Simulation summary

With PBEsol, we obtain for B2 CuZn (+2% biaxial strain in (111), no Poisson relaxation) a softest optical mode frequency at q = 0 (negative if unstable) of 185.8 1/cm. Calculations on K3CrO4 (Pnma) with r2SCAN+U yield a cell volume per atom of 17.0 Å³ per atom. With PBEsol, we obtain for ordered AlP0.5As0.5 (R3m) (strained +1.2% in shear between [0001] and [1-100]) a softest optical mode frequency at q = 0 (negative if unstable) of 84.61 1/cm. With r²SCAN, we obtain for K4Au5Sn (Cm) a calculated density of 7.31 g cm⁻³, a cohesive energy of the solid of 2.73 eV atom⁻¹ and a N(E_F) of 0.29 per eV per atom. With PBE+D3(BJ), we obtain for a sheet of aluminum chloride (C2/m) (3 monolayers) a cleaving energy of 0.19 J/m^2. Calculations on SrBe3O4 (P-62c) with r²SCAN yield a calculated density of 3.65 g cm⁻³, a ΔE vs. competing phases of -10 meV per atom and a cohesive energy of the solid of 6.06 eV atom⁻¹. With r²SCAN, we obtain for MgNb2Si2 (P4/mbm) a calculated density of 5.52 g cm⁻³, a cohesive energy of the solid of 5.25 eV atom⁻¹ and a N(E_F) of 0.589 per eV per atom. With PW91, we obtain for RuCuAl2 (P4/mmm) a softest optical mode frequency at q = 0 (negative if unstable) of 131.5 1/cm. Calculations on BaRhPd (Imma) with r²SCAN yield a mean absorption cross section per unit volume of a small sphere in water at wavelengths from 700 to 1350 nm of 5.9 μm² per μm³ and a mean absorption cross section per unit volume of a small sphere in water at wavelengths from 400 to 700 nm of 15.8 μm² per μm³. Calculations on nickel trifluoride (R-3) (start: HSE06) with G₀W₀@HSE06 yield a HSE06+G0W0 band gap of 3.13 eV, a smallest same-spin direct gap from G0W0 on top of HSE06 of 3.23 eV, an exchange splitting of the conduction band minimum from G0W0 on top of HSE06 of 0.07 eV and a valence band edge spin splitting (HSE06+G0W0) of 0.68 eV. Calculations on Mg2Hg2Al (I4mm) with r²SCAN yield a solar absorptivity of a planar surface of 15 %, a LSPR quality factor −ε′/ε″ (λ = 350 nm) of 2.92, a reflectivity at 350 nm of 84 %, a visible light transmission (VLT) at 10 nm film thickness of 13 %, a difference in %R between polarizations (λ = 350 nm) of 0 points and a ratio of the second-largest to the largest principal plasma energy of 1. With r²SCAN, we obtain for WMo3Si8 (C222) a calculated density of 7.22 g cm⁻³, a ΔE vs. competing phases of 27 meV per atom, a cohesive energy of the solid of 5.59 eV atom⁻¹ and a N(E_F) of 0.02 per eV per atom. With HSE06, we obtain for Rb2ThF6 (P-62m) a calculated band gap E_g of 8.73 eV. Calculations on thiogallate-type cadmium thioaluminate with LDA yield a formation energy per atom of -1.07 eV atom⁻¹. With PBEsol0, we obtain for AgAuS (Cmcm) a calculated direct gap E_g,dir of 1.641 eV. Calculations on ordered Cs0.5Li0.5Cl (P4/nmm) with PBE yield a calculated min. direct gap of 5.27 eV. With r²SCAN, we obtain for ordered Ge0.25Si0.75 (I-42d) a formation energy per atom of 0.01 eV atom⁻¹. Calculations on TlHoS2 (R-3m) (temperature: 300, carriers: holes, doping: 19) with r2SCAN's bands with HSE06's correction to the gap (with spin-orbit coupling) (remark: 4f levels left out) yield a calculated band gap including spin-orbit coupling of 1.77 eV. Calculations on Ca2CrNbO6 (P21/c) with PBE yield a cell volume per atom of 11.7 Å³ per atom. With r²SCAN, we obtain for rock-salt CaS (Fm-3m) a shear modulus of 43 GPa and a Young's modulus E of 105 GPa. Calculations on BeTe2 (P-421m) with rVV10 yield a cell volume per atom of 28.9 Å³ per atom. Calculations on Na2CrSe2 (Immm) (double counting: following, kelvin: 600) with PBEsol+DMFT at 600 K, paramagnetic yield a DMFT band gap in the paramagnetic phase of 1.2 eV, a largest dynamically screened local magnetic moment along a single axis in the paramagnetic phase (DMFT) of 4.1 μ_B and a max. local √⟨m_z²⟩ (DMFT) of 4.16 μ_B. Calculations on a sheet of ordered SnS0.25Se1.75 (Pm) (number of layers: 1) with r2SCAN+D3(BJ)-ATM yield a cleaving energy of 0.24 J/m^2. With LDA, we obtain for fluorite-type nickel disilicide (strained +1.5% in shear between [001] and [110]) an average DOS within approximately ±0.2 eV of the Fermi level of 0.295 states/eV per atom and an avg. Fermi velocity v_F of 6.673 10⁵ m/s.